Calculated properties

| formula | space group | case | theory | remark | result |
|---|---|---|---|---|---|
| RbCdCl3 | Pnma | O on Cl's site, site 4c at 0.47 0.25 0.1, in the growth that favours it most | r²SCAN+rVV10 with HSE06 band edges | - | formation energy with Fermi level in mid gap 1.32 eV |
| Rh4PtZn2Ga | P4/mmm | - | DFT-r2SCAN | - | interband ε2 (3 eV) 13; interband ε2 (5 eV) 5.1 |
| orthorhombic Y3Ag4Ga4 | Immm | - | DFT-r2SCAN | - | absorption of a small sphere in water (400 to 700 nm) 22 μm²/μm³; absorption of a small sphere in water (700 to 1350 nm) 6.3 μm²/μm³ |
| triclinic TeSe | P1 | F replacing Se, Wyckoff position 1a (0.5, 0.23, 0.68) | r²SCAN+rVV10 with HSE06 band edges | - | unpaired electrons (charge +1) 0.00; unpaired electrons (charge 0) 1; unpaired electrons (charge -1) 0.00 |
| Fe5Ge6Te6 | P-3m1 | - | DFT-r2SCAN | - | computed band gap 0.00 eV |
| chalcopyrite-type zinc tin phosphide | - | interstitial P, in the growth regime where the defect forms most readily | r²SCAN with HSE06 band edges | - | formation energy with Fermi level at valence band top (charge +3) 2.57 eV; formation energy with Fermi level at valence band top (charge +2) 2.46 eV; formation energy with Fermi level at valence band top (charge +1) 2.39 eV; formation energy with Fermi level at valence band top (charge 0) 3.05 eV; formation energy with Fermi level at valence band top (charge -1) 4.24 eV; formation energy with Fermi level at valence band top (charge -2) 6.36 eV |
| Ca2AgSbS4 | Fmm2 | - | r²SCAN shifted to the HSE06 gap | - | computed onset above band gap 0.18 eV; onset of direct absorption at 10 per μm 2.13 eV; direct absorption at 589 nm 9.0 per μm; efficiency of an ideal solar cell 0.5 μm thick by direct absorption 26.6 % |
| orthorhombic BaCu(PO4)F | P212121 | - | DFT-r2SCAN | - | other spins edge below the valence band top 0.47 eV; other spins edge above the conduction band bottom 3.46 eV |
| orthorhombic SrCuO2 | - | F replacing O (3-fold site), 1 out of 16 | DFT-r2SCAN | - | density of states within about 0.4 eV of the Fermi level 0.216 states/eV per atom |
| tetragonal Ti4PdAl | P4/mmm | - | DFT-r2SCAN | - | resistivity times mean free path along worst axis 26.9 ×10⁻¹⁶ Ω m² |
| trigonal Ca2RhIn6 | P-3m1 | - | DFT-r2SCAN | - | permittivity at 633 nm (ε1) -9.4; permittivity at 633 nm (ε2) 14 |
| Ag0.25Se0.75 glass | - | - | r²SCAN+rVV10 | a learned potential made the glass; its conductivities tend to be high | Cahill-Pohl minimum thermal conductivity at 300 K 0.34 W/(m K); Cahill-Pohl minimum thermal conductivity at high temperature 0.34 W/(m K); longitudinal speed of sound 2.66 km/s; transverse speed of sound 1.30 km/s |
| Fe2Mn | P-3m1 | - | MACE-MPA-0 (machine-learned potential) | - | formation energy 0.06 eV per atom |
| Y3Cu | P4/mmm | - | DFT-PBEsol | - | formation energy -0.08 eV per atom |
| cubic MoZn6 | Fm-3m | Au replacing Zn, 1 out of 24 | DFT-r2SCAN | - | density of states within about 0.4 eV of the Fermi level 0.558 states/eV per atom |
| HfO2-Al2O3-TiO2 glass (20.5 mol% Al2O3 and 18.1 mol% TiO2, balance HfO2) | - | - | r²SCAN+rVV10 | a learned potential made the glass; this method failed its lab check; its conductivities tend to be low | Allen-Feldman thermal conductivity (600 K) 1.14 W/(m K) |
| Fm-3m TaN(100) on P6/mmm YB2(10-11) | - | - | r²SCAN+rVV10 | - | work of separation 2.53 J/m²; shortest distance across 2.10 Å; contact potential -0.180 eV |
| Ba5Ga2 | Ibam | (201) surface | DFT-PBEsol | - | surface energy 0.41 J/m² |
| rhombohedral La2GaTe(11-20) surface | R-3m | film thickness 10.8 Å | SCAN+rVV10 | - | work function 2.71 eV |
| orthorhombic VPP ((VO)2P2O7) | Pbcn | - | r²SCAN+U shifted to the HSE06 gap | - | onset of direct absorption at 1 per μm 3.75 eV; computed onset above band gap 0.15 eV; onset of direct absorption at 10 per μm 5.29 eV; direct absorption at 589 nm 0.00 per μm; efficiency of an ideal solar cell 0.5 μm thick by direct absorption 0.4 % |
| tetragonal LaFe2Ga2C | P4/mmm | - | DFT-r2SCAN | - | states at the Fermi level 0.42 per eV per atom |
| orthorhombic AuAlTe2 | Ibam | interstitial Al | r²SCAN+rVV10 with HSE06 band edges | further charges may be stable | zero phonon line (electron capture at charge +2) 0.88 eV; relaxation energy (electron capture at charge +2) 0.11 eV; mean phonon energy (electron capture at charge +2) 18 meV; lower bound on the Huang Rhys factor (electron capture at charge +2) 6.0; classical barrier to nonradiative capture (electron capture at charge +2) 1.33 eV; emission peak if radiative (electron capture at charge +2) 0.77 eV |
| orthorhombic Ba3CuAu3 | Imm2 | - | DFT-r2SCAN | - | width of hyperbolic range 0.00 eV; mean interband ε2 from 800 to 2500 nm 22 |
| orthorhombic SrSi6N8 | Imm2 | at a temperature of 300 K | DFT-r2SCAN | - | frequency below which heat is carried in 100 nm grains (50%) 257 cm-1; frequency below which heat is carried in 100 nm grains (90%) 454 cm-1 |